First-principles data

- Ca3TeO6 (R-3): r2SCAN heat capacity at constant volume (50 K) 29 J/(mol K), heat capacity at constant volume (100 K) 82 J/(mol K), heat capacity at constant volume (200 K) 155 J/(mol K), heat capacity at constant volume (298 K) 193 J/(mol K), heat capacity at constant volume (600 K) 232 J/(mol K), heat capacity at constant volume (1000 K) 243 J/(mol K)
- Cu2Al2Te3Se (C2): r2SCAN+rVV10 heat capacity at constant volume (50 K) 71.2 J/(mol K), heat capacity at constant volume (100 K) 128.0 J/(mol K), heat capacity at constant volume (200 K) 172.8 J/(mol K), heat capacity at constant volume (298 K) 186.4 J/(mol K), heat capacity at constant volume (600 K) 196.0 J/(mol K), heat capacity at constant volume (1000 K) 198.4 J/(mol K)
- MgIn₂HfO₆ (R3): r2SCAN heat capacity at constant volume (50 K) 28 J/(mol K), heat capacity at constant volume (100 K) 77 J/(mol K), heat capacity at constant volume (200 K) 155 J/(mol K), heat capacity at constant volume (298 K) 195 J/(mol K), heat capacity at constant volume (600 K) 233 J/(mol K), heat capacity at constant volume (1000 K) 243 J/(mol K)
- Mg₂MnNb₂O₈ (C2/c): r2SCAN+U heat capacity at constant volume (50 K) 26 J/(mol K), heat capacity at constant volume (100 K) 88 J/(mol K), heat capacity at constant volume (200 K) 188 J/(mol K), heat capacity at constant volume (298 K) 243 J/(mol K), heat capacity at constant volume (600 K) 299 J/(mol K), heat capacity at constant volume (1000 K) 315 J/(mol K)
- manganese disulfide (MnS2) (P3̄m1): r2SCAN+rVV10 heat capacity at constant volume (50 K) 9.3 J/(mol K), heat capacity at constant volume (100 K) 30.3 J/(mol K), heat capacity at constant volume (200 K) 56.7 J/(mol K), heat capacity at constant volume (298 K) 65.7 J/(mol K), heat capacity at constant volume (600 K) 72.3 J/(mol K), heat capacity at constant volume (1000 K) 73.8 J/(mol K); vs experimental value: MnS2 (Pa-3): heat capacity 70.1 J/(mol K) (298 K)
- Li2CdSnS4 (Pmn21): r2SCAN heat capacity at constant volume (50 K) 48.0 J/(mol K), heat capacity at constant volume (100 K) 96.0 J/(mol K), heat capacity at constant volume (200 K) 154.4 J/(mol K), heat capacity at constant volume (298 K) 176.8 J/(mol K), heat capacity at constant volume (600 K) 193.6 J/(mol K), heat capacity at constant volume (1000 K) 197.6 J/(mol K)
- MnPtPaO6 (C2/c): r2SCAN heat capacity at constant volume (50 K) 27.9 J/(mol K), heat capacity at constant volume (100 K) 68.4 J/(mol K), heat capacity at constant volume (200 K) 135.9 J/(mol K), heat capacity at constant volume (298 K) 172.8 J/(mol K), heat capacity at constant volume (600 K) 208.8 J/(mol K), heat capacity at constant volume (1000 K) 218.7 J/(mol K)
- C₇H₆CuN₄ (Cmcm): r2SCAN+rVV10 heat capacity at constant volume (50 K) 29 J/(mol K), heat capacity at constant volume (100 K) 67 J/(mol K), heat capacity at constant volume (200 K) 121 J/(mol K), heat capacity at constant volume (298 K) 169 J/(mol K), heat capacity at constant volume (600 K) 286 J/(mol K), heat capacity at constant volume (1000 K) 358 J/(mol K)
- ScAlTeO6 (P-31c): r2SCAN heat capacity at constant volume (50 K) 10.8 J/(mol K), heat capacity at constant volume (100 K) 44.1 J/(mol K), heat capacity at constant volume (200 K) 111.6 J/(mol K), heat capacity at constant volume (298 K) 154.8 J/(mol K), heat capacity at constant volume (600 K) 202.5 J/(mol K), heat capacity at constant volume (1000 K) 216.0 J/(mol K)
- Gd₃CuGeS₇ (P6₃): r2SCAN heat capacity at constant volume (50 K) 77 J/(mol K), heat capacity at constant volume (100 K) 166 J/(mol K), heat capacity at constant volume (200 K) 246 J/(mol K), heat capacity at constant volume (298 K) 272 J/(mol K), heat capacity at constant volume (600 K) 292 J/(mol K), heat capacity at constant volume (1000 K) 296 J/(mol K)
- AgCo5S8 (F-43m): r2SCAN heat capacity at constant volume (50 K) 43 J/(mol K), heat capacity at constant volume (100 K) 139 J/(mol K), heat capacity at constant volume (200 K) 260 J/(mol K), heat capacity at constant volume (298 K) 304 J/(mol K), heat capacity at constant volume (600 K) 337 J/(mol K), heat capacity at constant volume (1000 K) 344 J/(mol K)
- LuScO3 (P63cm): r2SCAN heat capacity at constant volume (50 K) 14.0 J/(mol K), heat capacity at constant volume (100 K) 38.0 J/(mol K), heat capacity at constant volume (200 K) 77.0 J/(mol K), heat capacity at constant volume (298 K) 97.5 J/(mol K), heat capacity at constant volume (600 K) 116.5 J/(mol K), heat capacity at constant volume (1000 K) 121.5 J/(mol K)
- La₅Ru₃Al₂ (I2₁3): r2SCAN heat capacity at constant volume (50 K) 122 J/(mol K), heat capacity at constant volume (100 K) 191 J/(mol K), heat capacity at constant volume (200 K) 230 J/(mol K), heat capacity at constant volume (298 K) 240 J/(mol K), heat capacity at constant volume (600 K) 247 J/(mol K), heat capacity at constant volume (1000 K) 249 J/(mol K)
- Sn2Te5 (C2/m): r2SCAN+rVV10 heat capacity at constant volume (50 K) 105.0 J/(mol K), heat capacity at constant volume (100 K) 149.1 J/(mol K), heat capacity at constant volume (200 K) 167.3 J/(mol K), heat capacity at constant volume (298 K) 171.5 J/(mol K), heat capacity at constant volume (600 K) 173.6 J/(mol K), heat capacity at constant volume (1000 K) 174.3 J/(mol K)
- aluminum oxychloride (AlOCl) (Pmmn): r2SCAN+rVV10 heat capacity at constant volume (50 K) 6.3 J/(mol K), heat capacity at constant volume (100 K) 20.4 J/(mol K), heat capacity at constant volume (200 K) 43.5 J/(mol K), heat capacity at constant volume (298 K) 56.1 J/(mol K), heat capacity at constant volume (600 K) 69.0 J/(mol K), heat capacity at constant volume (1000 K) 72.6 J/(mol K); vs experimental value: AlOCl (phase not stated): heat capacity 56.9 J/(mol K) (298 K)
- NiBi₃ (Pnma): r2SCAN+rVV10 heat capacity at constant volume (50 K) 62.8 J/(mol K), heat capacity at constant volume (100 K) 85.2 J/(mol K), heat capacity at constant volume (200 K) 95.6 J/(mol K), heat capacity at constant volume (298 K) 97.6 J/(mol K), heat capacity at constant volume (600 K) 99.2 J/(mol K), heat capacity at constant volume (1000 K) 99.6 J/(mol K)
- Sc2Se2S (Immm): r2SCAN heat capacity at constant volume (50 K) 30.0 J/(mol K), heat capacity at constant volume (100 K) 74.0 J/(mol K), heat capacity at constant volume (200 K) 107.0 J/(mol K), heat capacity at constant volume (298 K) 116.0 J/(mol K), heat capacity at constant volume (600 K) 122.5 J/(mol K), heat capacity at constant volume (1000 K) 124.0 J/(mol K)
- MgAuF5 (P-1): r2SCAN heat capacity at constant volume (50 K) 33.6 J/(mol K), heat capacity at constant volume (100 K) 72.8 J/(mol K), heat capacity at constant volume (200 K) 120.4 J/(mol K), heat capacity at constant volume (298 K) 142.8 J/(mol K), heat capacity at constant volume (600 K) 165.2 J/(mol K), heat capacity at constant volume (1000 K) 170.8 J/(mol K)
- Er3Al5O12 (Ia-3d): r2SCAN heat capacity at constant volume (50 K) 34 J/(mol K), heat capacity at constant volume (100 K) 108 J/(mol K), heat capacity at constant volume (200 K) 256 J/(mol K), heat capacity at constant volume (298 K) 346 J/(mol K), heat capacity at constant volume (600 K) 450 J/(mol K), heat capacity at constant volume (1000 K) 480 J/(mol K)
- gallium iodate (Ga(IO3)3) (P6₃): r2SCAN heat capacity at constant volume (50 K) 55 J/(mol K), heat capacity at constant volume (100 K) 121 J/(mol K), heat capacity at constant volume (200 K) 203 J/(mol K), heat capacity at constant volume (298 K) 247 J/(mol K), heat capacity at constant volume (600 K) 298 J/(mol K), heat capacity at constant volume (1000 K) 315 J/(mol K)
- scheelite-type scandium vanadate (ScVO4) (I4₁/a): r2SCAN heat capacity at constant volume (50 K) 9.6 J/(mol K), heat capacity at constant volume (100 K) 39.6 J/(mol K), heat capacity at constant volume (200 K) 84.6 J/(mol K), heat capacity at constant volume (298 K) 108.6 J/(mol K), heat capacity at constant volume (600 K) 136.2 J/(mol K), heat capacity at constant volume (1000 K) 144.6 J/(mol K)
- Ni₂MnGeO₆ (R3): r2SCAN+U heat capacity at constant volume (50 K) 11 J/(mol K), heat capacity at constant volume (100 K) 53 J/(mol K), heat capacity at constant volume (200 K) 136 J/(mol K), heat capacity at constant volume (298 K) 182 J/(mol K), heat capacity at constant volume (600 K) 229 J/(mol K), heat capacity at constant volume (1000 K) 242 J/(mol K)
- Sc₂O₂Se (P6₃/mmc): r2SCAN heat capacity at constant volume (50 K) 12.0 J/(mol K), heat capacity at constant volume (100 K) 42.5 J/(mol K), heat capacity at constant volume (200 K) 84.0 J/(mol K), heat capacity at constant volume (298 K) 102.5 J/(mol K), heat capacity at constant volume (600 K) 118.5 J/(mol K), heat capacity at constant volume (1000 K) 122.5 J/(mol K)
- MoSi2-type Ti₂Pd (I4/mmm): r2SCAN heat capacity at constant volume (50 K) 18.3 J/(mol K), heat capacity at constant volume (100 K) 43.2 J/(mol K), heat capacity at constant volume (200 K) 63.6 J/(mol K), heat capacity at constant volume (298 K) 69.3 J/(mol K), heat capacity at constant volume (600 K) 73.5 J/(mol K), heat capacity at constant volume (1000 K) 74.4 J/(mol K)